{"compound": "Zn2SiO4 (zinc silicate)", "space_group": "I-42d, No. 122", "system": "(110) surface plane, O termination above O and Zn", "method": "r2SCAN", "out-of-plane displacement of outer oxygen atoms (positive away from the slab centre) [Å]": -0.12}